DFT results

When FeNbO4 (space group #12) is calculated with r2SCAN+U, the vibrational free energy at 50 K is 69 meV atom⁻¹, the vibrational free energy at 100 K is 68 meV atom⁻¹, the vibrational free energy at 200 K is 60 meV atom⁻¹, the vibrational free energy at 298 K is 45 meV atom⁻¹, the vibrational free energy at 600 K is -37 meV atom⁻¹ and the vibrational free energy at 1000 K is -201 meV atom⁻¹.